Simulation summary

Crystal & Symmetry & Functional & Vibrational entropy at 50 K [J/(mol K)] & Vibrational entropy at 100 K [J/(mol K)] & Vibrational entropy at 200 K [J/(mol K)] & Vibrational entropy at 298 K [J/(mol K)] & Vibrational entropy at 600 K [J/(mol K)] & Vibrational entropy at 1000 K [J/(mol K)] \\
\hline
Tm2Cu(SO4)2(TeO3)2 & P-1 & r²SCAN & 36 & 120 & 284 & 418 & 712 & 960 \\
Ba3(BO3)P & P63/mmc & r²SCAN & 32.8 & 89.6 & 176.0 & 236.8 & 356.8 & 452.8 \\
Ca3AlSb3 & Pnma & r²SCAN+rVV10 & 32.9 & 96.6 & 194.6 & 259.7 & 378.7 & 466.9 \\
magnesium tetraphosphide (MgP4) & P21/c & r²SCAN & 6.0 & 26.5 & 73.0 & 111.5 & 190.5 & 252.5 \\